First-principles data

formula & symmetry & case & theory & result \\
\hline
tetragonal Be2 In1 Li1 Te4 & I-42m, no. 121 & wavelength: 470, thickness: 400, diameter: 20, bias: 0.8, gap: HSE06, bands: semilocal & a photodiode's simulation (drift-diffusion, with HSE06's gap and AMSET on r²SCAN's bands) & photodiode bandwidth 33.08 GHz; quantum efficiency at 470 nm 99 %; bandwidth-efficiency product 32.68 GHz; saturation current density 4556.9 A/cm² \\
orthorhombic cobalt monosilicide (CoSi) & Pnma, no. 62 & uniaxial [010] strain of -0.5% & optB86b-vdW & density of states within about 0.2 eV of the Fermi level 0.594 states/eV per atom \\
monoclinic Mo4 O15 Y2 & P21/c, no. 14 & - & r2SCAN meta-GGA & mean electron mass 4.60 m_e \\
monoclinic C7H4BrN & P21/c, no. 14 & - & r²SCAN+rVV10 & electron density of states mass 3.5 m_e; effective density of conduction states at 300 K 1.7e+20 per cm³; distance to the next conduction band 0.00 eV; hole mass 15 m_e; hole density of states mass 14 m_e; effective density of valence states at 300 K 1.3e+21 per cm³ \\